Simulation summary

We ran r2SCAN on AsAuGaP in P3m1 (in the unit cell of InGaPAs) and found that its theoretical energy gap is 0.0 eV.

When Ca<sub>4</sub>Ge<sub>3</sub>Na in I4/mcm is calculated with r2SCAN, the volume is 27 Å³/atom.

When CsGaS<sub>2</sub>-mC16 is calculated with r²SCAN+rVV10, the calculated density is 3.67 g/cm³ and the cohesive energy of the solid is 3.73 eV per atom.

We ran PET-OMat-S+D3(BJ) (machine-learned potential) on a 2D slab of BiSbSe<sub>2</sub>Te in R3m (N = 2 layers) and found that its cleavage energy E<sub>cl</sub> is 0.4 J/m2.

We ran r²SCAN+rVV10 on In<sub>2</sub>SSe in Pmma and found that its volume is 24 Å³/atom.

When RhNiCuAl3 in P4mm is calculated with PBEsol, the D(E) averaged from about 0.2 eV below to about 0.2 eV above E<sub>F</sub> is 0.307 states/eV per atom.

We ran r²SCAN+U on AlF<sub>6</sub>Fe in Fm-3m and found that its max. atomic moment is 4.14 Bohr magnetons, its volume magnetization μ<sub>0M</sub> is 0.00 T and its energy advantage of parallel spin alignment over the best alternative arrangement is -4 meV per magnetic atom.

When ErMg in Pm-3m is calculated with PBEsol, Reuss's bound at 300 K, the Reuss-averaged bulk modulus at 300 K (PBEsol) is 43.4 GPa.